Computed values

Task: estimate the vdW-DF3-opt1 result for As4 Ba1 Pb4 Sr1 (space group No. 10).
Answer: wavenumber of the lowest-lying optical phonon at the Brillouin zone centre (negative if imaginary) 44.09 cm⁻¹

Task: estimate the PBEsol result for As2 Ga4 P1 Sb1 (space group No. 82) ([110] axis strained uniaxially by -1%).
Answer: wavenumber of the lowest-lying optical phonon at the Brillouin zone centre (negative if imaginary) 69.61 cm⁻¹

Q: What does HSE06 give for Br3 Hg1 K1 (space group No. 221)?
A: The wavenumber of the lowest-lying optical phonon at the Brillouin zone centre (negative if imaginary) is -39.04 cm⁻¹.

Q: What does SevenNet-0 (machine-learned potential) give for eta-Ti₃N₂?
A: The wavenumber of the lowest-lying optical phonon at the Brillouin zone centre (negative if imaginary) is 108.3 cm⁻¹.

Q: What does PBEsol give for Mg2Zn2S3Te (space group Amm2) (at 1 GPa)?
A: The wavenumber of the lowest-lying optical phonon at the Brillouin zone centre (negative if imaginary) is 43.50 cm⁻¹.

Q: What does HSE06 give for Ag2 Mo1 (space group No. 166)?
A: The wavenumber of the lowest-lying optical phonon at the Brillouin zone centre (negative if imaginary) is 57.22 cm⁻¹.

In experiments on unstrained BaB2O4 (β, R3c), the refractive index is 1.66 (single crystal) and the size of the birefringence is 0.11 (single crystal, approximate).
Task: estimate the PBEsol result for BaB2O4 (space group R3c) (+2% uniaxial strain along [0001]).
Answer: wavenumber of the lowest-lying optical phonon at the Brillouin zone centre (negative if imaginary) 46.11 cm⁻¹, one-third of the trace of the high-frequency dielectric tensor 2.848, direction-averaged n(0) 1.688 and birefringence Δn (n_e − n_o) -0.136

Task: estimate the r2SCAN result for NiAs-type AuSn ([11̄00] axis strained uniaxially by +3%).
Answer: wavenumber of the lowest-lying optical phonon at the Brillouin zone centre (negative if imaginary) 45.72 cm⁻¹

Q: What does PET-OMat-S (machine-learned potential) give for Cu5 Sn1 (space group No. 12) (at the lattice parameters of Pt₅Sn) (remark: doubtful: it relaxed to a cell whose proportions differ from the given one's by over 8%)?
A: The wavenumber of the lowest-lying optical phonon at the Brillouin zone centre (negative if imaginary) is 27.00 cm⁻¹.

Q: What does r2SCAN give for Al1 Rb1 Si1 (space group No. 187) (at the lattice parameters of CsAlSi)?
A: The wavenumber of the lowest-lying optical phonon at the Brillouin zone centre (negative if imaginary) is 64.70 cm⁻¹.

Q: What does optPBE-vdW give for Co1 Ge1 Mg1 (space group No. 129)?
A: The wavenumber of the lowest-lying optical phonon at the Brillouin zone centre (negative if imaginary) is 136.6 cm⁻¹.

Q: What does MACE-MPA-0 (machine-learned potential) give for B2 Ca1 O6 Y1 (space group No. 148)?
A: The wavenumber of the lowest-lying optical phonon at the Brillouin zone centre (negative if imaginary) is 104.4 cm⁻¹.

Q: What does MACE-MPA-0 (machine-learned potential) give for Ca1 S1 Se1 Y1 (space group No. 160) (+1.2% shear deformation between [0001] and [11̄00])?
A: The wavenumber of the lowest-lying optical phonon at the Brillouin zone centre (negative if imaginary) is 128.1 cm⁻¹.

Task: estimate the PET-OMat-S (machine-learned potential) result for Cu1 Pt1 Sr1 Zn1 (space group No. 160) ([11̄00] axis strained uniaxially by +0.8%).
Answer: wavenumber of the lowest-lying optical phonon at the Brillouin zone centre (negative if imaginary) 65.40 cm⁻¹

Task: estimate the PBEsol result for Al3 Rh1 Ru2 (space group No. 65).
Answer: wavenumber of the lowest-lying optical phonon at the Brillouin zone centre (negative if imaginary) 125.7 cm⁻¹

Task: estimate the r²SCAN+D4 result for Ag2 Bi1 Cl6 Li1 (space group No. 146).
Answer: wavenumber of the lowest-lying optical phonon at the Brillouin zone centre (negative if imaginary) 35.11 cm⁻¹, one-third of the trace of the high-frequency dielectric tensor 3.916, direction-averaged n(0) 1.979 and birefringence Δn (n_e − n_o) -0.051